Calculated properties

Formula	Symmetry	Method	Result
Sc4Ni2PdAg	R-3m	r²SCAN	average volume of scandium atoms by Bader partitioning 11.2 Å^3; average volume of nickel atoms by Bader partitioning 21.7 Å^3; average volume of palladium atoms by Bader partitioning 25.3 Å^3; average volume of silver atoms by Bader partitioning 24.9 Å^3
C₃Nb₂Ta₄Zn₃	C2/c, No. 15	r²SCAN	average volume of tantalum atoms by Bader partitioning 14.1 Å^3; average volume of niobium atoms by Bader partitioning 14.3 Å^3; average volume of zinc atoms by Bader partitioning 18.0 Å^3; average volume of carbon atoms by Bader partitioning 11.0 Å^3